First-principles data

Formula & Symmetry & Theory & Cell volume V (hexagonal axes, 30 atoms) [Å³] \\
\hline
ZnCdSi$_2$O$_6$ & R3, no. 146 & PBEsol & 293.1 \\